Calculated properties

[PET-OMAD-S (machine-learned potential)] CaAuPtGe₂ (space group I4̄m2, #119): cell volume (10 atoms) = 192.0 Å³, volume per atom = 19.20 Å³
[r2SCAN] Ag₃Cu₃Ta₂Te₈ (space group R3m, #160): unit cell volume (hexagonal axes) = 1421 Å³, number of formula units Z = 3
[r2SCAN] Hf₂TiRu₃Fe₃Pb₃ (space group Imm2, #44): unit cell volume (24 atoms) = 381.4 Å³, volume per atom = 15.89 Å³
[PBE] L11 PtAg (space group R3̄m, #166): unit cell volume (hexagonal axes) = 98.37 Å³, number of formula units Z = 3